vanadium tantalum carbide (VTaC2) (space group P-6) by DFT-PBEsol → unit cell volume 125.6 Å³, number of formula units Z 3, volume per atom 10.47 Å³
lithium magnesium manganese nitride (Li27Mg6Mn5N22) (space group P1) by r2SCANh → unit cell volume (60 atoms) 597.0 Å³
Ti2AgCu3 intermetallic (space group P3m1) by MACE-MPA-0 (machine-learned potential) → unit cell volume 88.29 Å³, number of formula units Z 1, volume per atom 14.72 Å³
alpha-arsenic by r2SCAN+rVV10 → unit cell volume (hexagonal axes, 6 atoms) 131.6 Å³, volume per atom 21.94 Å³
actinium silicide (AcSi3) (space group P6_3/mmc) by DFT-r2SCAN → unit cell volume (8 atoms) 170.8 Å³
thallium silver telluride (TlAgTe) (space group Pnma) by HSEsol → unit cell volume (Z = 4) 325.8 Å³
GaAl2B3N6 (space group P3m1) by MACE-MPA-0 (machine-learned potential) → unit cell volume (Z = 1) 101.2 Å³
zinc-blende mercuric sulfide by DFT (LDA) → unit cell volume 198.3 Å³, number of formula units Z 4
Ru2MnGe (space group Fm-3m) by rVV10 → unit cell volume (16 atoms) 220.6 Å³, volume per atom 13.79 Å³
SrZnGa intermetallic (space group P6_3/mmc) by AM05 → unit cell volume 145.3 Å³, number of formula units Z 2
RbOH·2H2O (space group Pmm2) by r2SCAN+rVV10 → unit cell volume 83.34 Å³, number of atoms in the cell 9
tantalum niobium nickel silicide (TaNbNi2Si2) (space group Pmn2_1) by DFT-PBE → unit cell volume 163.1 Å³, number of formula units Z 2
rock-salt PbTe (space group Fm-3m) by DFT-PBE → unit cell volume 282.4 Å³, number of atoms in the cell 8
NaSr2YMg8N8 (space group C2/m) by DFT-r2SCAN → unit cell volume 544.4 Å³, number of atoms in the cell 40, volume per atom 13.61 Å³
BaMnSb2O8 (space group C2/m) by DFT-PBEsol → unit cell volume (Z = 2) 357.7 Å³, volume per atom 14.90 Å³
magnesium cadmium sulfide (MgCd3S4) (space group P-43m) by AM05 → unit cell volume 195.3 Å³, number of formula units Z 1